Simulation summary

DFT-LDA predicts that Mg7Zr3As4Se6 in R-3m has a net magnetic moment of 0.00 μB per atom. r²SCAN+rVV10 predicts that LaScGe in I4/mmm has a net magnetic moment of 0.34 μB per atom. DFT (PBE) predicts that NaW2O6 in P4/mmm has a net magnetic moment of 0.00 μB per atom. r²SCANh gives Li4Ni3FeO8 in P-1 a net magnetic moment of 0.00 μB per atom. r2SCAN meta-GGA predicts that Li2RuSi3 in P63/mmc has a net magnetic moment of 0.00 μB per atom. DFT (PBE) gives ZrSeI2 in C2/m a net magnetic moment of 0.00 μB per atom. r2SCAN meta-GGA predicts that W2RuRhB2 in Amm2 has a net magnetic moment of 0.00 μB per atom. r2SCAN meta-GGA gives Ga3AlO6 in R3 a net magnetic moment of 0.00 μB per atom. r2SCAN meta-GGA gives Bi7Ta3O18 in C2/m a net magnetic moment of 0.00 μB per atom. r2SCAN meta-GGA predicts that SrHg2Sn2 in C2/m has a net magnetic moment of 0.00 μB per atom. r2SCAN meta-GGA gives SrCd4Ge3 in P4/mmm a net magnetic moment of 0.00 μB per atom. r2SCAN meta-GGA gives SrLuScO4 in Cmcm a net magnetic moment of 0.00 μB per atom. PBE+D3 gives Ga(BH4)Cl2 in P21/m a net magnetic moment of 0.00 μB per atom. r2SCAN meta-GGA gives MnAu4 in I4/m a net magnetic moment of 0.87 μB per atom. In the lab, it shows a saturation moment per atom of 0.83 μB (macroscopic magnetization). r2SCAN meta-GGA gives CaAuAs in P-62m a net magnetic moment of 0.00 μB per atom. r²SCAN+rVV10 gives InAlPoTe4 in I-4 a net magnetic moment of 0.00 μB per atom. r2SCAN meta-GGA predicts that Cr4Se4Cl3F in R3m has a net magnetic moment of 0.00 μB per atom. r2SCAN meta-GGA gives ordered AlAs0.8P0.2 in Cmc21 a net magnetic moment of 0.00 μB per atom. r2SCAN meta-GGA predicts that BaSr3Pd in Pm-3m has a net magnetic moment of 0.07 μB per atom. r2SCAN meta-GGA gives Ta2Co3Si4 in Cmce a net magnetic moment of 0.00 μB per atom. r2SCAN meta-GGA predicts that VRe2Si2 in P4/mbm has a net magnetic moment of 0.00 μB per atom. r²SCAN+D4 predicts that ZrCl in R-3m has a net magnetic moment of 0.00 μB per atom. DFT (PBE) predicts that γ′-WCo3 has a net magnetic moment of 0.19 μB per atom. r2SCAN meta-GGA predicts that ordered Ba0.5Ca0.5Si2 in P-3m1 has a net magnetic moment of 0.00 μB per atom. r²SCAN+rVV10 predicts that Th2SiTe2 in R-3m has a net magnetic moment of 0.00 μB per atom. r²SCAN+U predicts that CuMnF5 in P-1 has a net magnetic moment of 0.00 μB per atom. r2SCAN meta-GGA gives V3Re6Be2Al in Immm a net magnetic moment of 0.00 μB per atom. r²SCAN+U gives MnMoO3F3 in P1 a net magnetic moment of 0.00 μB per atom. r2SCAN meta-GGA gives MgV2O6 in C2 a net magnetic moment of 0.00 μB per atom. r2SCAN meta-GGA gives Ba2OS in Pnma a net magnetic moment of 0.00 μB per atom. r2SCAN meta-GGA predicts that Lu2NbO5(OH) in P21/c has a net magnetic moment of 0.00 μB per atom. r2SCAN meta-GGA gives ThPt2Si in Pnma a net magnetic moment of 0.00 μB per atom.